Computed values

[r²SCAN] YMn2Ga2C (space group P4/mmm): cell volume = 90.36 Å³, number of atoms in the cell = 6, volume per atom = 15.06 Å³
[r²SCAN] K4MgBeSi4O12 (space group I-4): unit-cell volume (Z = 2) = 791.1 Å³, volume per atom = 17.98 Å³
[PBE] GaB2AsSb2 (space group Imm2): unit cell volume = 242.4 Å³, number of formula units Z = 2
[PET-MAD-S 1.6 (machine-learned potential)] Mg3Sb2 (space group P-3m1): unit cell volume (5 atoms) = 130.5 Å³, volume per atom = 26.10 Å³
[PBEsol] OsSi (space group Pm-3m): unit cell volume = 25.25 Å³, number of atoms in the cell = 2
[MS2] CaLi2 (space group I4/mmm): conventional cell volume = 163.6 Å³, number of atoms in the cell = 6
[SevenNet-0 (machine-learned potential)] LiHoO2 (space group R-3m): cell volume V (hexagonal axes) = 148.5 Å³, number of formula units Z = 3, volume per atom = 12.37 Å³
[PET-OMat-S (machine-learned potential)] ZrTiSn (space group I4/mmm): cell volume V (12 atoms) = 252.9 Å³, volume per atom = 21.08 Å³
[PET-OMAD-S (machine-learned potential)] Li3La (space group Pm-3m): unit-cell volume = 109.0 Å³, number of formula units Z = 1
[LDA] PbCdTe2 (space group R-3m): cell volume (hexagonal axes, Z = 3) = 354.6 Å³, volume per atom = 29.55 Å³
[LDA] GeSiO4 (space group Cmmm): unit cell volume = 100.2 Å³, number of atoms in the cell = 12
[GFN1-xTB (tight binding)] TiV3C3 (space group R3m): unit cell volume (hexagonal axes, Z = 3) = 205.3 Å³
[PBE] Al4PAs3 (space group I-42m): volume of the conventional unit cell = 365.3 Å³, number of formula units Z = 2
[r2SCAN+rVV10] SrSe3 (space group P-42_1m): unit-cell volume = 205.0 Å³, number of formula units Z = 2
[r²SCAN] CaY2S3 (space group P-3m1): cell volume = 130.0 Å³, number of formula units Z = 1
[r2SCAN+rVV10] RbCu2NbSe2S2 (space group P-4): cell volume (32 atoms) = 910.4 Å³
[PW91] Li2NiZrO4 (space group C2/m): cell volume V (Z = 2) = 161.3 Å³
[PBE] IrSi (space group P6_3/mmc): volume of the conventional unit cell (4 atoms) = 60.96 Å³
[r²SCAN] TiNb2Ir (space group Ama2): volume of the conventional unit cell = 264.3 Å³, number of atoms in the cell = 16, volume per atom = 16.52 Å³
[r²SCAN] CaNiH3 (space group Pm-3m): unit cell volume = 42.95 Å³, number of atoms in the cell = 5, volume per atom = 8.590 Å³
[MACE-MPA-0 (machine-learned potential)] HfTiSi2 (space group Cmmm): volume of the conventional unit cell (8 atoms) = 129.2 Å³
[r²SCAN] Ti5VC3 (space group Cmmm): conventional cell volume (Z = 4) = 459.0 Å³
[optPBE-vdW] Zr2ZnGa (space group P4/mmm): unit cell volume = 75.47 Å³, number of formula units Z = 1
[LDA] B1 GaP: unit cell volume (Z = 4) = 129.0 Å³, volume per atom = 16.12 Å³